r2SCAN with HSE06 band edges run on film of Ir on GaAs(001) (remark: this method failed a lab check: a barrier's change between two contacts on one III–V crystal; this method failed a lab check: a barrier's change between two nitrides or other such compounds on Si or Ge) finished: electron barrier = 0.74 eV, hole barrier = 0.48 eV [experimental value: Ir on GaAs: Schottky barrier for electrons = 0.91 eV (300 K, n-type; average where reported values spread)]
r2SCAN meta-GGA run on Mn2GaAl in Pmmm finished: rms displacement at 298 K (Al, a) = 0.071 Å, rms displacement at 298 K (Al, b) = 0.078 Å, rms displacement at 298 K (Al, c) = 0.074 Å
r2SCAN with HSE06 band edges run on magnesium beryllium sulfide MgBe2S3 in Cc, monoclinic, Cl substitutional on S, site 4a at 0.35 0.4 0.09, in the growth that favours it most (remark: further charges may be stable) finished: formation energy with Fermi level at valence band top (charge +1) = -1.63 eV, formation energy with Fermi level at valence band top (charge -1) = 6.24 eV
r2SCAN+rVV10 run on defect chalcopyrite HgGa2Te4 in I-4 finished: rms displacement along one axis at 298 K (Hg) = 0.148 Å, rms displacement along one axis at 298 K (Ga) = 0.121 Å, rms displacement along one axis at 298 K (Te) = 0.118 Å
G0W0+BSE run on SeF6 in Im-3m, cubic, at 6 GPa finished: binding energy of the lowest direct exciton = 3.669 eV, energy of the lowest bright exciton = 8.373 eV, refractive index at 589 nm with excitons = 1.407
r2SCAN+rVV10 run on 2H-MoS2 in P63/mmc, hexagonal finished: rms displacement at 298 K (Mo, c) = 0.082 Å, rms displacement at 298 K (Mo, perpendicular to c) = 0.058 Å, rms displacement at 298 K (S, c) = 0.086 Å, rms displacement at 298 K (S, perpendicular to c) = 0.073 Å
r2SCAN meta-GGA run on barium zirconium oxide BaZr2O5 in C2/m, monoclinic, at 300 K finished: frequency below which heat is carried (50%) = 75 cm-1, frequency below which heat is carried (90%) = 418 cm-1
optB88-vdW run on CdCoSe2 in P-4m2 (remark: not the ground state) finished: magnetic moment = 0.73 μB/atom
r2SCAN+rVV10 run on Hg2Tl6Te3 in P-1 finished: absorption of a small sphere in water (400 to 700 nm) = 10 μm²/μm³, absorption of a small sphere in water (700 to 1350 nm) = 2.4 μm²/μm³
r2SCAN meta-GGA run on La2Ni3Ru intermetallic in R-3m, rhombohedral, (01-12)-oriented surface, terminated by a half layer of Ni over La finished: surface energy = 1.32 J/m2
r2SCAN meta-GGA run on Zr2Ti3Ir intermetallic in P63/mmc, hexagonal finished: states at Fermi level with spin-orbit coupling = 0.99 per eV per atom, cohesive energy with spin-orbit coupling = 5.72 eV/atom
HSE06 hybrid DFT run on titanium bismuth antimonide TiBi2Sb in Cmc21, orthorhombic, on the lattice of HfBi2Sb finished: density of states within about 0.2 eV of the Fermi level = 0.465 states/eV per atom
r2SCAN meta-GGA run on MgZr3Co2 in P4/mmm finished: field gradient Vzz (Mg) = 0.12 ×10²¹ V/m², field gradient's asymmetry (Mg) = 0.00, quadrupole coupling size (Mg) = 0.565 MHz, highest NQR line (Mg) = 0.169 MHz, field gradient Vzz (Co) = -0.26 ×10²¹ V/m², field gradient's asymmetry (Co) = 0.00
r2SCAN meta-GGA run on NaEuAsS4 in Ama2 finished: largest spin moment within a sphere = 6.77 μB, best other order less best altermagnet = -0.9 meV per magnetic atom
r2SCAN meta-GGA run on Ba2Au3Zn intermetallic in Fmmm, orthorhombic finished: states at the Fermi level per eV per atom of its element (Ba 5d) = 0.97, states at the Fermi level per eV per atom of its element (Au 5d) = 0.054, states at the Fermi level per eV per atom of its element (Zn 3d) = 0.005
r2SCAN meta-GGA run on HfRhIn5 intermetallic in P4/mmm, tetragonal finished: electrons per atom (filled shells, In 5p) = 2.0, band centre from the Fermi level (filled shells, In 5p) = -3.90 eV
HSE06 hybrid DFT run on Na3Sr3AsSb2 in P-62m, hexagonal, at 4.5 GPa finished: computed band gap = 1.70 eV
r2SCAN meta-GGA run on Ta3Mo intermetallic in Cmmm, orthorhombic finished: resistivity times mean free path along worst axis = 8.78 ×10⁻¹⁶ Ω m²
PET-OMat-S (machine-learned potential) run on Zr2Mn2Co2SnPb in Pmn21, orthorhombic, 2 + 2 superlattice finished: formation energy = -0.06 eV/atom
r2SCAN+rVV10 run on CeTeCl in Pnma, orthorhombic finished: band centre from the valence band top (filled shells, Te 5p) = -1.79 eV, electrons per atom (filled shells, Cl 3p) = 5.3, band centre from the valence band top (filled shells, Cl 3p) = -4.68 eV
r2SCAN meta-GGA run on Cu2AuIn intermetallic in Pmmn, orthorhombic finished: states at the Fermi level = 0.29 per eV per atom
r2SCAN meta-GGA run on barium titanium oxide Ba4Ti11O26 in P1, triclinic finished: hole mass (at 16° from the normal to the bc plane) = 6.5 m_e, hole mass (at 3° from c) = 8.9 m_e, hole mass (normal to the ac plane) = 41 m_e
MN12-L run on TaAu intermetallic in P4/nmm, tetragonal, -2.4% uniaxial strain along [100] finished: computed band gap = 0.00 eV
r2SCAN shifted to the HSE06 gap run on bismuth gallium sulfide BiGa2S4 in P4/nnc, tetragonal finished: onset of direct absorption at 1 per μm = 3.44 eV, computed onset above band gap = 0.14 eV, onset of direct absorption at 10 per μm = 3.46 eV, direct absorption at 589 nm = 0.00 per μm, efficiency of an ideal solar cell 0.5 μm thick by direct absorption = 1.5 %